First-principles data

Rb₂LiZrOF₅ (space group I4mm, tetragonal) / SevenNet-l3i5 (machine-learned potential) / elastic stiffness constant C44 22.07 GPa / Poisson's ratio from the Hill-averaged bulk and shear moduli 0.312 / aggregate compressional wave velocity VP 3.814 km s⁻¹ / shear sound speed (polycrystalline) 1.994 km s⁻¹ / Debye temperature from elastic wave velocities 261.7 K
Al₂GeO₄(OH)₂ (space group C2/c, monoclinic) / r2SCAN / K/μ 1.62 / longitudinal acoustic velocity 7.86 km s⁻¹ / sound velocity vT (shear mode) 4.57 km s⁻¹ / Debye velocity 5.07 km s⁻¹ / Debye temperature 729 K / κ_min 2.2 W/m·K
Hf₂Pd₉Pt (space group P4/mmm, tetragonal) / r2SCAN / imaginary dielectric function ε2 (interband only) at 0.5 eV 46 / imaginary dielectric function ε2 (interband only) at 0.75 eV 34 / imaginary dielectric function ε2 (interband only) at 1 eV 29 / imaginary dielectric function ε2 (interband only) at 1.25 eV 31 / imaginary dielectric function ε2 (interband only) at 1.5 eV 26 / imaginary dielectric function ε2 (interband only) at 2 eV 32
BaAlF₅ (space group P2₁2₁2₁, orthorhombic), free carriers (electrons) / HSE06 with spin–orbit coupling / thermoelectric power at 600 K and a carrier density of 1e+18 cm⁻³ -492 μV K⁻¹ / thermoelectric power at 600 K and a carrier density of 1e+19 cm⁻³ -296 μV K⁻¹ / thermoelectric power at 600 K and a carrier density of 1e+20 cm⁻³ -124 μV K⁻¹